cubic Fr2OsBr6 [#225]; r²SCAN+rVV10; convex hull distance ΔE_hull: 0.0 meV per atom; crystallographic density D_x: 6.02 g/cm3; DFT+SOC formation energy: -1.115 eV per atom
Ir6Sn5B2 [P-62m], holes; r²SCAN with spin–orbit coupling (remark: The undoped crystal's own electrons and holes change the coefficient by 10 μV/K or more up to 10²¹ per cm³ at 300 K, up to 10²¹ at 600 K and up to 10²¹ at 900 K, and the second set's often at heavier doping and lower temperature too. Those values, of which some even have their sign reversed, hang on the overlap, and on giving electrons and holes the same relaxation time. r2SCAN can close a real gap. HSE06 gives these bands no gap); peak τ-scaled power factor σS²/τ at room temperature: 0.74 ×10¹⁰ W/(m K² s); peak τ-scaled power factor σS²/τ at 600 K: 1.7 ×10¹⁰ W/(m K² s); peak τ-scaled power factor σS²/τ at 900 K: 2.5 ×10¹⁰ W/(m K² s)
monoclinic BiSb3STe5 [#6], ε_[001] = -1.2%, uniaxial; r²SCAN+D3(BJ); lowest zone-centre optic mode frequency (negative when imaginary): 34.77 1/cm
monoclinic CdMg3ZnS2Te3 [#8], -2.4% (001) biaxial strain; GGA-PBEsol (remark: doubtful); static dielectric constant: 9
tetragonal Y5IrPd4 [#123]; r2SCAN meta-GGA; elastic constant C11: 144 GPa; elastic constant C12: 88.9 GPa; elastic constant C13: 76.0 GPa; elastic constant C33: 156 GPa; elastic constant C44: 34.5 GPa; elastic constant C66: 34.0 GPa
Ni3Sn4(20-1) deposited on AgScSe2(0001); r²SCAN+rVV10; shortest film–substrate distance: 2.56 Å; dipole-induced potential shift at the interface: 0.777 eV
hexagonal Bi2Ge3O9 [#176], cobalt atom occupying a germanium lattice site (Co_Ge); r²SCAN, against HSE06's band edges; position of the defect's donor level below E_CBM: 4.17 eV; defect PL peak position: 1.94 eV; classical energy barrier to non-radiative capture at the defect: 1.10 eV
monoclinic RbC2O2 [#12]; r2SCAN meta-GGA; mean force-constant self-term for Rb: 35 N/m; mean force-constant self-term for C: 766 N/m; mean force-constant self-term for O: 384 N/m